Computed values

Q: What does r²SCAN+rVV10 give for LiBiS2 (space group P4/nmm)?
A: The hole mass in the heaviest direction is 1.47 mₑ, the holes' distance to the next band at their edge is 0.22 eV, the electrons' least distance to the next band, among the states near their edge is 0.00 eV and the holes' least distance to the next band, among the states near their edge is 0.00 eV.

Q: What does DFT-r2SCAN give for PTeI (space group P3m1)?
A: The hole mass in the heaviest direction is 0.75 mₑ, the holes' distance to the next band at their edge is 0.92 eV, the electrons' least distance to the next band, among the states near their edge is 0.29 eV, the holes' least distance to the next band, among the states near their edge is 0.79 eV and the mean hole mass within the layers in r2SCAN is 0.39 mₑ.

Q: What does DFT-r2SCAN give for TlGaF6 (space group P312)?
A: The hole mass in the heaviest direction is 3.44 mₑ, the holes' distance to the next band at their edge is 0.19 eV, the electrons' least distance to the next band, among the states near their edge is 5.00 eV and the holes' least distance to the next band, among the states near their edge is 0.10 eV.

Q: What does DFT-r2SCAN give for cubic STO (space group Pm-3m)?
A: The hole mass in the heaviest direction is 1.838 mₑ and the holes' distance to the next band at their edge is 0.00 eV.

Task: estimate the r²SCAN+rVV10 result for ZnAlSbSe (space group Pmm2).
Answer: hole mass in the heaviest direction 2.03 mₑ, holes' distance to the next band at their edge 0.97 eV, electrons' least distance to the next band, among the states near their edge 1.25 eV, holes' least distance to the next band, among the states near their edge 0.50 eV and mean mass of the heavier carrier 0.32 mₑ

Task: estimate the DFT-PBEsol result for KZn4AsP2 (space group R-3m).
Answer: hole mass in the heaviest direction 3.39 mₑ, density-of-states mass of the holes 1.10 mₑ, holes' distance to the next band at their edge 0.00 eV, holes' least distance to the next band, among the states near their edge 0.00 eV and complexity factor of the electrons 21.7

Task: estimate the DFT-r2SCAN result for ScSn2SbO8 (space group P2).
Answer: hole mass in the heaviest direction 19.24 mₑ, holes' distance to the next band at their edge 0.18 eV, electrons' least distance to the next band, among the states near their edge 2.70 eV and holes' least distance to the next band, among the states near their edge 0.06 eV

Task: estimate the r²SCAN+rVV10 result for SrCd2SbAs (space group P21/m).
Answer: hole mass in the heaviest direction 0.99 mₑ, holes' distance to the next band at their edge 0.18 eV, electrons' least distance to the next band, among the states near their edge 0.18 eV, holes' least distance to the next band, among the states near their edge 0.12 eV, mean mass of the heavier carrier 0.21 mₑ and contrast between the electrons' and the holes' directions 9.9

Q: What does DFT-r2SCAN give for silver(I) molybdate (space group Fd-3m)?
A: The hole mass in the heaviest direction is 3.80 mₑ, the holes' distance to the next band at their edge is 0.00 eV, the electrons' least distance to the next band, among the states near their edge is 0.46 eV and the holes' least distance to the next band, among the states near their edge is 0.00 eV.

Task: estimate the r²SCAN+rVV10 result for CaTiN2 (space group P63/mmc).
Answer: hole mass in the heaviest direction 1.90 mₑ, holes' distance to the next band at their edge 0.01 eV, electrons' least distance to the next band, among the states near their edge 1.09 eV, holes' least distance to the next band, among the states near their edge 0.00 eV and limited density-of-states mass of the electrons 0.96 mₑ

Experiment gives GaSe (phase not stated) a hole mass of 0.5 m_e (density-of-states, approximate value, p-type, Hall constant).
Q: What does r²SCAN+rVV10 give for gallium(II) selenide (space group C2/m)?
A: The hole mass in the heaviest direction is 1.78 mₑ, the holes' distance to the next band at their edge is 1.17 eV, the electrons' least distance to the next band, among the states near their edge is 0.52 eV, the holes' least distance to the next band, among the states near their edge is 1.07 eV and the mean hole mass within the layers is 0.27 mₑ.

Task: estimate the DFT-r2SCAN result for AgNbO3 (space group R3c).
Answer: hole mass in the heaviest direction 5.49 mₑ, holes' distance to the next band at their edge 0.18 eV, electrons' least distance to the next band, among the states near their edge 0.00 eV, holes' least distance to the next band, among the states near their edge 0.00 eV and complexity factor of the electrons 9.4